DFT results

Compound & Symmetry & Theory & Result \\
\hline
chalcopyrite LiInTe2 & I-42d & r2SCAN+rVV10 with independent particles and r2SCAN+rVV10's gap, where absorption reaches 1 per μm & absorption onset (α = 1 μm⁻¹) 2.02 eV \\
3R-InCuO$_2$ & - & DFT-LDA & bulk modulus B$_0$ 149 GPa \\
SnCa$_2$Se$_4$ & Cmmm, No. 65 & r2SCAN+rVV10 with independent particles and HSE06's gap, at long wavelengths & static birefringence Δn (IPA) 0.125; long-wavelength refractive index (IPA) 2.51 \\
SnInPd & Pnma, No. 62 & r²SCAN & flat-surface solar absorptance 29 %; plasmonic FOM (−Re ε/Im ε) at 633 nm 0.06; 633 nm reflectivity 58 %; visible light transmittance of a film 10 nm thick 15 %; ΔR between polarizations at 633 nm 4 points \\
Ta$_3$FeO$_2$ & Cmcm, No. 63 & GGA-PBE & formation enthalpy -0.79 eV atom⁻¹ \\
MgAg$_2$F$_4$ & I4/mmm, No. 139 & r²SCAN & mean atomic volume 13.2 A^3/atom \\
Mo$_2$Tl$_3$Cl$_9$ & R3m, No. 160 & r2SCAN+U & total magnetic moment per atom 0.43 μB/atom \\
RhPdAs & Pnma & r²SCAN & formation enthalpy -0.49 eV atom⁻¹ \\